Ag₃Au₆In in P2₁/m / r²SCAN / E_hull 23 meV/atom / E_coh 3.24 eV/atom / DOS at the Fermi level 0.27 per eV per atom / γ_bare 6.3 mJ/(mol K²) / crystal density 15.06 g/cm³ / heat of formation with spin-orbit effects included -0.086 eV/atom
glassy Bi₂O₃/Al₂O₃-doped TeO₂ (7.3 mol% Bi₂O₃ and 4.5 mol% Al₂O₃) / r2SCAN+rVV10 (remark: a learned potential made the glass) / phonon entropy at room temperature 2.92 k_B per atom / vibrational zero-point energy 61.8 meV/atom
CsSc₄Se₆ in P2/m / r2SCAN, harmonic, at constant volume / harmonic vibrational heat capacity at 298 K calculated with r2SCAN 261 J/(mol K)
Sc₅MgPt₆ in Immm / r²SCAN / E_hull 7 meV/atom / E_coh 5.91 eV/atom / DOS at the Fermi level 0.47 per eV per atom / γ_bare 13.3 mJ/(mol K²) / crystal density 11.28 g/cm³ / heat of formation with spin-orbit effects included -1.223 eV/atom